Calculated properties

InO in I4/mmm; PBEsol; unit cell volume (Z = 4) 144.0 Å³